DFT results

DFT-r2SCAN gives Al6 Hf1 Zr5 (Ima2) (dopants far apart) a density of states within about 0.4 eV of the Fermi energy of 0.688 states/eV per atom and an energy of the pair relative to the two isolated defects of 0.002 eV.
r2SCAN with HSE06 band edges gives an arsenic vacancy in As1 Zn1 (Pbca) a charge-state transition level (1+/1−) referenced to the VBM of 0.29 eV, a charge-state transition level (1+/1−) under the CBM of 0.61 eV, a charge-state transition level (1−/2−) referenced to the VBM of 0.38 eV, a charge-state transition level (1−/2−) under the CBM of 0.52 eV, a charge-state transition level (2−/3−) referenced to the VBM of 0.45 eV and a charge-state transition level (2−/3−) under the CBM of 0.45 eV.
DFT-HSE06 predicts that the (10-10) facet of Ce1 Li3 Sb2 (P-3m1) (3.9-Å-thick slab) has a maximum local spin moment of 0.999 μ_B.
r2SCAN+rVV10 predicts that C12H16N4NiO4S (C2/c) has a density-of-states mass of conduction electrons of 4.0 m_0, an effective density of states in the conduction band at 300 K of 2e+20 cm^-3, an energy offset of the next same-spin conduction band of 0.00 eV, a separation between Ec↑ and Ec↓ of 0.70 eV, a hole eff. mass of 9.2 m_0 and a DOS effective mass m*_DOS (holes) of 5.3 m_0.
DFT-r2SCAN gives the (110) facet of Ga1 Gd3 O6 (Cmc2_1) (O termination above Gd, O and Ga) a Gd magnetic moment (topmost sites, within atomic spheres) of 6.78 μ_B.
DFT-r2SCAN predicts that crystalline Ni3Tc on amorphous Al2O3 with 7 O/nm² between them (remark: a learned potential made the glass) has a work function Φ of the detached electrode of 5.908 eV and an unrelaxed Wad of 1.920 J/m^2.
r2SCAN+rVV10 predicts that Cs2 Ni1 S4 Ta1 (Fddd) has an electron effective mass along a of 28 m_0, an electron effective mass me* along the c direction of 38 m_0 and an effective electron mass in the b direction of 39 m_0.
r2SCAN+SOC gives As2 Zn3 (P4_2/nmc) a depth of the split-off band below the valence-band maximum of 0.26 eV, a spin-orbit-induced spin splitting in the valence band of 0.00 meV, a valence-band spin-splitting coefficient α of 0.00 eV Å, a conduction-band spin splitting Δc of 0.00 meV and a spin-splitting parameter α of the conduction band of 0.00 eV Å.